Simulation summary

r2SCAN+rVV10 run on NbU3Sb5 (P6_3/mcm) finished: DOS-weighted average of E − EF over occupied Sb 5s states = -9.77 eV, 5p-projected electron count per Sb site in the occupied bands = 3.3, DOS-weighted average of E − EF over occupied Sb 5p states = -3.15 eV
r2SCAN meta-GGA run on W2La2C3 (P2_1/c) finished: DOS-weighted average of E − EF over occupied C 2p states = -3.98 eV
r2SCAN+rVV10 run on ScZnBa2Se5 (Cmc2_1) finished: DOS-weighted average of E − EF over occupied Se 4p states = -1.54 eV
r2SCAN meta-GGA run on HfScAs2 (I4_1/amd) finished: DOS-weighted average of E − EF over occupied As 4p states = -3.84 eV